First-principles data

La₆Ga₂Sn (Immm, #71) by r2SCAN meta-GGA => net spin moment μ_S from a spin-orbit calculation 0.67 μB per formula unit
Ba2Sr6Pt (Fm-3m) by r2SCAN meta-GGA => net spin moment μ_S from a spin-orbit calculation 0.19 μB per formula unit
La₂AuZnSi₂ (P-6m2, #187) by r2SCAN meta-GGA => net spin moment μ_S from a spin-orbit calculation 0.42 μB per formula unit
TaV₄Ru₅ (P4/mmm, #123) by r2SCAN meta-GGA => net spin moment μ_S from a spin-orbit calculation 1.51 μB per formula unit
BiTi₈O₇ (Cmmm, #65) by r2SCAN meta-GGA => net spin moment μ_S from a spin-orbit calculation 0.95 μB per formula unit
La₈Sn₃Bi₃ (C2, #5) by r2SCAN+rVV10 => net spin moment μ_S from a spin-orbit calculation 0.99 μB per formula unit
Hg₂IrF₆ (P4₂/mnm, #136) by r2SCAN+rVV10 => net spin moment μ_S from a spin-orbit calculation 0.83 μB per formula unit
Y₆RuSb₂ (P-62m, #189) by r2SCAN+rVV10 => net spin moment μ_S from a spin-orbit calculation 0.96 μB per formula unit
La₁₀Ga₃Te₃ (P-62m, #189) by r2SCAN meta-GGA => net spin moment μ_S from a spin-orbit calculation 4.26 μB per formula unit
Ba₂Ca₂Sb₂F (I4/mmm, #139) by r2SCAN+rVV10 => net spin moment μ_S from a spin-orbit calculation 0.97 μB per formula unit
La₆PtAs₂Se₃ (C2/m, #12) by r2SCAN+rVV10 => net spin moment μ_S from a spin-orbit calculation 0.44 μB per formula unit
Sc₅Sb₃ (P6₃/mcm, #193) by r2SCAN meta-GGA => net spin moment μ_S from a spin-orbit calculation 1.28 μB per formula unit